Mg4Ga8Sn3SiN16 [I-4m2]; r2SCANh; cell volume V: 771.8 Å³; number of formula units Z: 2
Ti3W2Al [P4/mmm]; HISS; volume of the unit cell (6 atoms): 95.98 Å³
ordered Si2.5Ge0.5N4 [Pm]; GGA-PBE; volume of the conventional unit cell: 153.2 Å³; number of atoms in the cell: 14
Cu3Sb4Se8 [Pm]; GGA-PBE; cell volume: 385.7 Å³; number of atoms in the cell: 15
orthorhombic CaVO3 [Pnma]; r²SCAN; unit cell volume: 211.4 Å³; number of formula units Z: 4
YCu2Ga2 [P4/nmm]; r2SCAN+SOC; unit cell volume (10 atoms): 167.8 Å³
SrZrCu2 [P4/mmm]; GGA-PBEsol; cell volume (4 atoms): 81.82 Å³
Ir4SbAs3Se4 [R3]; r²SCAN; unit cell volume (hexagonal axes, 36 atoms): 661.7 Å³